formula, symmetry, functional, result
In3Al2N4As, R3m, r²SCAN, lowest optical-branch frequency at the BZ center (negative for an imaginary mode) 46.32 cm-1
BaCaMgP2, Cmc21, HSE06+SOC, undoped Seebeck coefficient at 900 K in the density-of-states scattering model -482 μV/K